Q: What does DFT (PBE) give for VOs3 [Pm-3m, No. 221]?
A: The shear modulus is 179 GPa and the Young's modulus is 456 GPa.

Q: What does DFT (r2SCAN) give for Na4Cr2O8·3H2O [Fdd2, No. 43]?
A: The net magnetic moment is 0.0 μB per atom.

Q: What does hybrid DFT (HSE06) give for Ge3P2 [C2/m]?
A: The calculated least direct gap is 1.51 eV.

Q: What does DFT (r2SCAN) give for Ga2SiO5 [Pnma, No. 62]?
A: The calculated least direct gap is 4.31 eV.

Q: What does DFT (r2SCAN) give for LiCr2H6 [P42/mnm, No. 136]?
A: The spin polarisation of a current along its best direction is 0.0 %, the largest altermagnetic splitting is 0.00 eV, the mean altermagnetic splitting is 0.000 eV and the lead of the best altermagnetic order over the best other is -16.6 meV per magnetic atom.

Task: estimate the r2SCAN+rVV10 result for Pd2IrTe4 [P2/m, No. 10].
Answer: net magnetic moment 0.0 μB per atom

Q: What does DFT (r2SCAN) give for Mg2PdPt4Zn3 [Pmm2, No. 25]?
A: The calculated band gap is 0.0 eV.

Q: What does EAM (force field) give for CsCl-type MgAg (-1.5% biaxial strain in the (111) plane)?
A: The lowest optical phonon at the zone centre (negative if imaginary) is 229.2 cm⁻¹.